Computed values

When SrFe4Cm3O12 in No. 6 is calculated with HSE06, the largest absolute local magnetic moment on Cm (within atomic spheres) is 6.45 μ_B, the maximum magnitude of the atomic-sphere moment μ(Fe) is 3.87 μ_B and the maximum magnitude of the atomic-sphere moment μ(O) is 0.11 μ_B.
When Fe(SeO3)F in No. 14 is calculated with HSE06, the maximum magnitude of the atomic-sphere moment μ(Fe) is 4.04 μ_B and the maximum magnitude of the atomic-sphere moment μ(O) is 0.10 μ_B.